First-principles data

V3MoO6 [R3] by derived from Berry phases for the Born charges (r2SCAN+U+rVV10) → largest principal Born effective charge of Mo 3.40 e